Simulation summary

With PBEsol, we obtain for CrAg5 (C2/m) a magnetic moment of 0.00 μB per formula unit.